Calculated properties

| compound | space group | case | method | remark | result | measured |
|---|---|---|---|---|---|---|
| (01-15) Ba2CaC6O6N6 surface | R-3, No. 148 | outermost layer O, subsurface O and N, from the bulk band edges | r2SCAN | - | surface ionisation energy 6.56 eV | - |
| Sr2MgBiP | Cmc21 | - | r2SCAN+rVV10 | - | electron DOS mass mde 0.47 m_e; conduction-band effective DOS at 300 K 8.1e+18 cm⁻³; energy difference between the first and second conduction bands 1.16 eV; mh* 0.37 m_e; hole density-of-states effective mass 0.46 m_e; valence band effective density of states Nv at 300 K 7.9e+18 cm⁻³ | - |
| PdPO4·H2O | C2/c, No. 15 | - | r2SCAN | - | hull distance 0.0 meV/atom; E_coh per atom 4.32 eV/atom; mass density 4.03 g/cm³ | - |
| Ca5AgGa2 intermetallic | I4/mcm, No. 140 | - | r2SCAN | - | Drude plasma energy ħΩ_p 2.32 eV; root mean square (RMS) electron velocity on the Fermi surface 2.92 ×10⁵ m/s; ρ·λ 29.4 ×10⁻¹⁶ Ω m²; smallest intraband plasma frequency 2.11 eV; maximum plasma frequency 2.69 eV; resistivity × MFP along the best axis 25.0 ×10⁻¹⁶ Ω m² | - |
| glassy (ZnO)0.75(SnO2)0.16(GeO2)0.09 | - | - | r2SCAN with HSE06's shift | a learned potential made the glass | index of refraction (n) for 633 nm light 2.028 | - |
| yttrium ruthenium rhodium carbide (YRu2RhC) | P4/mmm, No. 123 | - | r2SCAN | - | product of resistivity and electron mean free path along the least favourable axis 15.9 ×10⁻¹⁶ Ω m² | - |
| Cu2Ga intermetallic | P-3m1, No. 164 | - | PBEsol | - | DOS near EF (about ±0.2 eV) 0.221 states/eV per atom | - |
| Co3RuAl4 | P4/mmm | - | r2SCAN | - | DOS(EF) 0.24 per eV per atom | - |
| Sr2Ag4Zn3In intermetallic | P-4m2, No. 115 | - | r2SCAN | - | product of resistivity and electron mean free path along the least favourable axis 21.2 ×10⁻¹⁶ Ω m² | - |
| La6GeAs2Se3 | C2/m, No. 12 | - | r2SCAN+rVV10 | - | elastic constant C11 158 GPa; elastic constant C12 24.2 GPa; elastic constant C13 28.5 GPa; elastic constant C22 125 GPa; elastic constant C23 65.9 GPa; elastic constant C33 117 GPa | - |
| a-Al2O3–Mn3Ta interface | - | - | r2SCAN with HSE06 band edges | a learned potential made the glass; doubtful | Schottky barrier height for holes 4.521 eV | - |
| FeZn2Cu intermetallic | P4/mmm, No. 123 | - | TM | - | net magnetic moment μ 0.52 Bohr magnetons per atom | - |
| C12H12BiI3N2 | P-1, No. 2 | - | r2SCAN+rVV10 shifted to the HSE06 gap | - | E_onset (direct absorption, α = 1/μm) 3.51 eV; computed offset of the absorption onset above the band gap 0.21 eV; E_onset (direct absorption, α = 10/μm) 3.70 eV; α_direct at λ = 589 nm 0.00 per μm; ideal solar cell efficiency η (thickness L = 0.5 μm, direct absorption) 1.2 % | - |
| W3S8O | Cmmm, No. 65 | at 8 GPa | vdW-DF-cx | without LO-TO splitting | highest optical phonon frequency at Γ 623 cm-1 | - |
| tetragonal ZrO2 | - | uniaxially strained by +1% along [001] | r2SCAN | - | frequency of the lowest Γ-point optical mode (negative values denote imaginary frequencies) 94.94 cm-1; direction-averaged lattice contribution to the thermal conductivity at 300 K 5.187 W m-1 K-1; in-plane (⊥ c) lattice thermal conductivity at 300 K 5.774 W m-1 K-1; κL along the c axis at 300 K 4.013 W m-1 K-1; mean κ_lat of the monoisotopic crystal at T = 300 K 5.204 W m-1 K-1 | unstrained ZrO2 (P42/nmc): thermal conductivity = 2.3 W/(m K) (TZP ceramic); unstrained ZrO2 (tetragonal (Y-TZP), P42/nmc): thermal conductivity = 3 W/(m K) (ceramic, yttria-stabilised) |
| Nb2NiRuSn2 intermetallic | I-42d, No. 122 | 119Sn Mössbauer spectrum | r2SCAN | - | δIS (Sn, rel. to CaSnO3 or SnO2) 1.47 mm/s; Sn quadrupole splitting 0.28 mm/s; electric field gradient Vzz at Sn 2.93 ×10²¹ V/m²; EFG asymmetry parameter η at the Sn site 0.98 | - |